DFT results

Crystal, Space group, Theory, Result
Ge1 Lu1 O8 Si1 Ta1, "I-4m2, tetragonal", DFT-LDA, unit-cell volume 264.6 Å³; number of formula units Z 2; volume per atom 11.02 Å³
Al1 B1 P2, "P-4m2, tetragonal", PBE+D3, unit-cell volume (4 atoms) 63.09 Å³
Pd1 Si2 Ti2, "P4/mbm, tetragonal", PET-OMAD-S (machine-learned potential), unit-cell volume (10 atoms) 144.8 Å³
cubic perovskite lanthanum titanium trioxide, -, GGA-PBEsol, unit-cell volume (Z = 1) 59.40 Å³; volume per atom 11.88 Å³
Be1 O3 Zn2, "Imm2, orthorhombic", GGA-PBEsol, unit-cell volume (12 atoms) 118.5 Å³; volume per atom 9.878 Å³
Pb2SnS2Se, C2, PET-OMat-S (machine-learned potential), unit-cell volume 329.1 Å³; number of formula units Z 2
Ba1 S6, "C2/c, monoclinic", HSE, unit-cell volume 839.5 Å³; number of formula units Z 4; volume per atom 29.98 Å³
Ag3 Co3 S1 Se5, "Cm, monoclinic", HSE, unit-cell volume 471.2 Å³; number of formula units Z 2
IrNi2AgAl4, P4/mmm, DFT-LDA, unit-cell volume 103.5 Å³; number of formula units Z 1
L12 La3In, Pm-3m, r²SCAN, unit-cell volume (Z = 1) 131.2 Å³
Mg1 O4 Sn1 Zr1, "Pc, monoclinic", r²SCAN+rVV10, unit-cell volume 767.8 Å³; number of formula units Z 8
CdTe (cadmium telluride), "P4_2/mnm, tetragonal", r²SCANh, unit-cell volume 295.4 Å³; number of atoms in the cell 8
Au3 Sb1 Sr4, "I4/mmm, tetragonal", GGA-PBEsol, unit-cell volume 446.9 Å³; number of formula units Z 2
C3 Nb2 Ta1, "I4/mmm, tetragonal", r²SCAN, unit-cell volume 134.5 Å³; number of atoms in the cell 12
AlOI (aluminum oxyiodide), "Pca2_1, orthorhombic", r²SCAN+D4, unit-cell volume (12 atoms) 273.7 Å³
Al3 Gd1 La2 Te6, "P1, triclinic", MACE-MPA-0 (machine-learned potential), unit-cell volume 348.1 Å³; number of formula units Z 1; volume per atom 29.01 Å³
C1 Si2 Sn1, "I-42d, tetragonal", MACE-MPA-0 (machine-learned potential), unit-cell volume 272.9 Å³; number of formula units Z 4; volume per atom 17.06 Å³
Hf1 Lu3 Pd4, "Cm, monoclinic", r²SCAN, unit-cell volume 322.1 Å³; number of formula units Z 2
CuZnHgBTe4, I-4, HSE, unit-cell volume (16 atoms) 421.6 Å³
Ge1 O4 Sn1, "Cmmm, orthorhombic", r²SCAN, unit-cell volume 128.6 Å³; number of formula units Z 2
Cd1 Sb2 Sr2, "Cmc2_1, orthorhombic", PET-MAD-S 1.6 (machine-learned potential), unit-cell volume 674.9 Å³; number of formula units Z 4
Ag2 Sc1, "I4/mmm, tetragonal", optB86b-vdW, unit-cell volume (6 atoms) 110.3 Å³
Hf2Pd3Si4, P-3m1, GGA-PBEsol, unit-cell volume 158.3 Å³; number of formula units Z 1; volume per atom 17.59 Å³
Sn1 Te2 Zn1, "R-3m, rhombohedral", PET-OMAD-S (machine-learned potential), "unit-cell volume (hexagonal axes, 24 atoms) 634.4 Å³"
S1 Se1 Zr1, "P3m1, trigonal", MACE-MPA-0+D3(BJ) (machine-learned potential), unit-cell volume 70.06 Å³; number of formula units Z 1
B2 MgLa, -, MACE-MPA-0 (machine-learned potential), unit-cell volume (2 atoms) 62.32 Å³
As1 Hg1 N1 Sn1, "P3m1, trigonal", DFT-LDA, unit-cell volume (Z = 1) 85.62 Å³
Rb2CaCuF6, P4/mmm, r²SCAN, unit-cell volume (10 atoms) 155.5 Å³; volume per atom 15.55 Å³
half-Heusler ScPdBi, -, GGA-PBE, unit-cell volume (12 atoms) 276.8 Å³; volume per atom 23.07 Å³
LaNiBN, P4/nmm, GGA-PBE, unit-cell volume 104.8 Å³; number of formula units Z 2
GaBi4Se7, P-3m1, rVV10, unit-cell volume (Z = 1) 344.7 Å³; volume per atom 28.73 Å³
Hf2ScN, R3m, vdW-DF2, "unit-cell volume (hexagonal axes, 12 atoms) 221.6 Å³"